Within r2SCAN meta-GGA, Zn4InFeO7 (P6_3/mmc) (remark: another spin order may be lower) is found to have a net moment per formula unit of 4.99 μB. Within LDA+U, GdCo2Ge2 (I4/mmm) (remark: not the ground state) is found to have a net moment per formula unit of 7.19 μB. Within r2SCAN+U, Ba7CaTi20O36 (P1) is found to have a net moment per formula unit of 4.00 μB. NaW3Se3 (P6_3/m) was studied in r2SCAN+rVV10, where its net moment per formula unit equals 0.00 μB. Li2CdO2 (P-3m1) was studied in HSE06 hybrid DFT, where its net moment per formula unit equals 0.00 μB. Within r2SCAN meta-GGA, K3Cu2InF9 (C2/m) is found to have a net moment per formula unit of 1.00 μB. double perovskite Ba2FeMoO6 (Fm-3m) was studied in rSCAN, where its net moment per formula unit equals 4.0 μB. Within r2SCAN+rVV10, CdHCl3 (P21) is found to have a net moment per formula unit of 0.00 μB. Within HSE06 hybrid DFT, Sr6CdHf(BO3)6 (R-3) is found to have a net moment per formula unit of 0.00 μB. Within r2SCAN0, Ca7GeTe8F48 (R3m) is found to have a net moment per formula unit of 0.00 μB. Within r2SCAN+rVV10, rock-salt MgS (Fm-3m) is found to have a net moment per formula unit of 0.00 μB. Within r2SCAN meta-GGA, ZrSnGe (P4/mmm) is found to have a net moment per formula unit of 0.00 μB.